ZnAlPSe in Pmm2 / r2SCAN / bulk modulus: 74 GPa
Pb4SrTe5 in No. 166, +1.6% (0001) biaxial strain / r2SCAN / calculated band gap: 1.30 eV
NiAuIn2 in No. 164, (10-11) face, top layer In, then Au / r2SCAN / work function: 4.09 eV
V2Ru3Ir3 in Pm / r2SCAN / plasma frequency: 4.14 eV / rms Fermi velocity: 3.25 ×10⁵ m/s / resistivity times mean free path: 10.7 ×10⁻¹⁶ Ω m² / lowest plasma frequency: 3.77 eV / highest plasma frequency: 4.71 eV / resistivity times mean free path along best axis: 8.50 ×10⁻¹⁶ Ω m²
LaAu5Ge2 in No. 71 / r2SCAN / electrons per atom (filled shells, La 5d): 2.0 / band centre from the Fermi level (filled shells, La 5d): -2.90 eV / electrons per atom (filled shells, La 4f): 0.2 / band centre from the Fermi level (filled shells, La 4f): -2.07 eV / electrons per atom (filled shells, Au 5d): 9.6 / band centre from the Fermi level (filled shells, Au 5d): -4.83 eV
Eu2Pt2O7 in Fd-3m / r2SCAN / electrons per atom (filled shells, Eu 5d): 1.1 / band centre from the Fermi level (filled shells, Eu 5d): -3.95 eV / electrons per atom (filled shells, Eu 4f): 6.2 / band centre from the Fermi level (filled shells, Eu 4f): -1.47 eV / electrons per atom (filled shells, Pt 5d): 7.6 / band centre from the Fermi level (filled shells, Pt 5d): -3.76 eV
ScAlO3 perovskite in Pnma / DD-r²SCANH / calculated band gap: 7.71 eV
BaYCuSeS2 in No. 63 / r2SCAN (remark: without LO-TO splitting) / highest zone-center phonon: 277 cm-1
FeZr6Cl14 in No. 64, temp. 300 K / r²SCAN+rVV10 / cubic forces at classical thermal displacements percent of harmonic: 17 / four phonon percent of heat carrying phonons scattering: 11 / tunnelling percent of conductivity: 10
CsRbAg2HfSe4 in No. 3 / r²SCAN+rVV10 shifted to the HSE06 gap / refractive index at 589 nm (nearly perpendicular to the ab plane): 2.38 / refractive index at 589 nm (along b): 2.41 / refractive index at 589 nm (at 8° from a): 2.42
LaPd4Bi in F-43m / r2SCAN / field gradient Vzz (La): 0.00 ×10²¹ V/m² / field gradient Vzz (Pd): -10.9 ×10²¹ V/m² / field gradient's asymmetry (Pd): 0.00 / quadrupole coupling size (Pd): 174 MHz / highest NQR line (Pd): 52.2 MHz / field gradient Vzz (Bi): 0.00 ×10²¹ V/m²
Ca3Pd4Si4 in No. 217 / r2SCAN / permittivity at 633 nm (ε1): -2.9 / permittivity at 633 nm (ε2): 17